DFT results

formula	space group	method	isochoric heat capacity (50 K) [J/(mol K)]	isochoric heat capacity (100 K) [J/(mol K)]	isochoric heat capacity (200 K) [J/(mol K)]	isochoric heat capacity (298 K) [J/(mol K)]	isochoric heat capacity (600 K) [J/(mol K)]	isochoric heat capacity (1000 K) [J/(mol K)]
tetragonal SrOs₂P₂	I4/mmm	DFT-r2SCAN	35.5	67.0	99.5	111.5	121.0	123.5
orthorhombic CsGdMnSe₃	Cmcm	r2SCAN+rVV10	68.4	114.0	138.6	144.6	148.2	149.4
orthorhombic CsNiPdF₅	Imma	r2SCAN+U	50.4	97.6	150.4	172.8	192.0	196.8
rhombohedral Li₈CeO₆	R3̄	DFT-r2SCAN	21	86	212	279	345	363
monoclinic Zr₄Zn₂O	C2/m	DFT-r2SCAN	44.8	104.3	147.7	161.0	170.8	173.6
triclinic Cu(SCN)₂	P1̄	r2SCAN+rVV10	35.7	70.7	109.9	128.8	151.2	162.4
rhombohedral Sr₃Ca₃TiS₈	R3̄m	r2SCAN+rVV10	76	208	315	346	368	372
tetragonal Ag₂MnGaSe₄	I4̄	r2SCAN+rVV10	84.0	142.4	180.8	190.4	197.6	198.4
trigonal CaMn₂As₂	P3̄m1	DFT-r2SCAN	33.0	80.0	110.5	118.0	123.0	124.0
orthorhombic CoMoTeO₆	P2₁2₁2	r2SCAN+U+rVV10	32.4	81.0	139.5	171.0	206.1	216.9
monoclinic Na₂UO₂Se₂	C2/m	DFT-r2SCAN	58.1	109.9	144.2	156.8	168.7	172.2
rhombohedral CaSb₂Te₄	R3̄m	r2SCAN+rVV10	94.5	144.2	165.9	170.8	173.6	174.3
tetragonal Pr₂Mn₂O₃Se₂	I4/mmm	DFT-r2SCAN	63.0	123.3	177.3	198.9	217.8	221.4
monoclinic Cu₂CdGeSeS₃	Cm	DFT-r2SCAN	62.4	117.6	168.0	184.0	195.2	198.4
hexagonal CsMgBr₃	P6₃/mmc	r2SCAN+rVV10	66.0	97.5	116.0	120.5	123.5	124.5
rhombohedral LiCa₃RuO₆	R3̄c	DFT-r2SCAN	24	91	179	220	257	268